First-principles data

| Formula | Space group | Theory | Unit cell volume (12 atoms) [Å³] | Volume per atom [Å³] |
|---|---|---|---|---|
| CaF2 | Fm-3m | SevenNet-0 (machine-learned potential) | 168.1 | 14.01 |